At the r2SCAN meta-GGA level, Sc3ON2 in Immm, No. 71 shows a color coordinate L* of 48, a CIELAB a* (+ red, − green) of 62, a CIELAB b* of 25 and a C* (CIELAB color) of 67.
According to ωB97X, Ba4Se3Te in I4/mmm, No. 139 has a calculated bandgap energy of 6.87 eV.
At the r2SCAN meta-GGA level, Ca2Mg6Sn3 in P-62m, No. 189 (remark: metallic, and in good metals electrons carry most of the heat) shows a Pugh's ratio B/G of 1.87, a longitudinal acoustic velocity of 4.51 km s⁻¹, a sound velocity v_T (shear mode) of 2.52 km s⁻¹, an average acoustic velocity of 2.80 km s⁻¹, a Debye characteristic temperature of 279 K and a glass limit of κ_lat of 0.59 W/mK.
According to r2SCAN meta-GGA, SrTi2HfO6 in P4/mmm, No. 123 has a heat of formation of -3.00 eV per atom.